Calculated properties

Mg4CoZn (space group I4/mcm, no. 140) | r²SCAN | Drude plasma frequency: 2.96 eV | Fermi velocity vF (rms): 3.95 ×10⁵ m/s | bulk resistivity × electron mean free path: 25.1 ×10⁻¹⁶ Ω m² | minimum plasma frequency: 2.67 eV | largest principal value of ωp: 3.09 eV | ρλ product along the best axis: 22.7 ×10⁻¹⁶ Ω m²
double perovskite Sr2YRuO6, absolute temperature 600 K | r²SCAN | intragranular κ_lat along the a axis (grain size 100 nm): 1.5 W m⁻¹ K⁻¹ | grain-interior phonon thermal conductivity parallel to b at 100 nm grain size: 1.5 W m⁻¹ K⁻¹ | κL ∥ c (within one 100 nm grain): 1.6 W m⁻¹ K⁻¹
Sc3AuGa2 (space group P4/mmm, no. 123) | PBEsol | lowest Γ-point phonon frequency excluding acoustic modes (imaginary reported as negative): 70.99 cm⁻¹
V3Si0.25Ir0.75 (space group Pm-3n, no. 223), random-alloy phase | r²SCAN | E_f: -0.5 eV atom⁻¹